{"formula": "NiSi2 on AlGaAs2(110)", "xc": "r2SCAN", "interface energy [J/m²]": 0.91}
{"formula": "Li on InAlP2(110)", "xc": "r2SCAN", "interface energy [J/m²]": -3.55}
{"formula": "GaN(0001̄) covered by Nb₆C₅", "xc": "r2SCAN", "interface energy [J/m²]": 0.01}
{"formula": "Ru2Si on InGaP2(110)", "xc": "r2SCAN", "interface energy [J/m²]": 0.43}
{"formula": "Mo2S3 on AlGaN2(000-1)", "xc": "r2SCAN", "interface energy [J/m²]": 2.05}
{"formula": "AlGaN₂(0001̄) covered by RuO₂", "xc": "r2SCAN", "interface energy [J/m²]": -2.11}
{"formula": "AlN(101̄0) covered by Nb₃In", "xc": "r2SCAN", "interface energy [J/m²]": 2.10}
{"formula": "6H-SiC(0001) covered by VPt", "xc": "r2SCAN", "interface energy [J/m²]": 1.30}
{"formula": "Ga₂AsP(110) covered by Ti₃Cu₄", "xc": "r2SCAN", "interface energy [J/m²]": -0.29}
{"formula": "InGaAs₂(001) covered by YB₂", "xc": "r2SCAN", "interface energy [J/m²]": 0.16}
{"formula": "AlGaAs₂(001) covered by Pt₃Ga", "xc": "r2SCAN", "interface energy [J/m²]": 0.04}
{"formula": "InGaP₂(001) covered by AuAl₂", "xc": "r2SCAN", "interface energy [J/m²]": 0.71}
{"formula": "BAs(001) covered by Nb₄N₅", "xc": "r2SCAN", "interface energy [J/m²]": 1.22}
{"formula": "ZnO(0001) covered by Pt₃Te₄", "xc": "r2SCAN", "interface energy [J/m²]": 1.27}
{"formula": "GaP(100) covered by Dy", "xc": "r2SCAN", "interface energy [J/m²]": -3.96}
{"formula": "Ga₂AsP(001) covered by V₂Ga₅", "xc": "r2SCAN", "interface energy [J/m²]": 1.09}
{"formula": "3C-SiC(110) covered by Sc", "xc": "r2SCAN", "interface energy [J/m²]": -0.04}
{"formula": "InP(110) covered by Hf", "xc": "r2SCAN", "interface energy [J/m²]": -1.68}
{"formula": "AlN(101̄0) covered by Au₅Sn", "xc": "r2SCAN", "interface energy [J/m²]": 1.58}
{"formula": "GaN(101̄0) covered by PtSi", "xc": "r2SCAN", "interface energy [J/m²]": 0.96}
{"formula": "H-terminated diamond(110) covered by CaSi₂", "xc": "r2SCAN", "interface energy [J/m²]": 0.23}
{"formula": "SiGe(100) covered by VCoSi", "xc": "r2SCAN", "interface energy [J/m²]": 1.52}
{"formula": "AlGaN₂(0001) covered by Rh₃Te₂", "xc": "r2SCAN", "interface energy [J/m²]": 1.64}
{"formula": "AlSb(001) covered by RhGe", "xc": "r2SCAN", "interface energy [J/m²]": 0.26}
{"formula": "6H-SiC(0001) covered by Nb₃Ir", "xc": "r2SCAN", "interface energy [J/m²]": 1.67}
{"formula": "Si(100) covered by TiSi₂, with segregated W", "xc": "r2SCAN", "interface energy [J/m²]": 1.37}
{"formula": "β-Ga₂O₃(010) covered by MgRh", "xc": "r2SCAN", "interface energy [J/m²]": -1.28}
{"formula": "Si(111) covered by Y", "xc": "r2SCAN", "interface energy [J/m²]": -2.07}
{"formula": "InGaAs₂(110) covered by Li", "xc": "r2SCAN", "interface energy [J/m²]": -3.18}
{"formula": "TiGe2 on Ga2AsP(001)", "xc": "r2SCAN", "interface energy [J/m²]": 0.91}
{"formula": "Si(110) covered by α-FeSi₂", "xc": "r2SCAN", "interface energy [J/m²]": 1.30}
{"formula": "4H-SiC(0001̄) covered by TiPt₈", "xc": "r2SCAN", "interface energy [J/m²]": 0.38}